DFT results

Calculations on Ga3Al4P6N (R3m, rhombohedral) with r2SCAN yield a calculated band gap of 0.20 eV.

With r2SCAN + SOC, we obtain for n-type carriers in Li3TaO4 (trilithium tantalate) (P2/c, monoclinic) a highest power factor over relaxation time (300 K) of 9.9 ×10¹⁰ W/(m K² s), a highest power factor over relaxation time (600 K) of 14 ×10¹⁰ W/(m K² s) and a highest power factor over relaxation time (900 K) of 15 ×10¹⁰ W/(m K² s).

With HSE06, we obtain for InAl(BO3)2 (R-3, rhombohedral) a calculated least direct gap of 6.06 eV.

Calculations on a V(110) contact to 1L-arsenene with r2SCAN+rVV10 with HSE06 band edges (remark: the sheet didn't stay whole; this method failed a lab check: a barrier's change between two contacts, against spectra) yield an electron barrier of 0.829 eV and a hole barrier of 1.28 eV.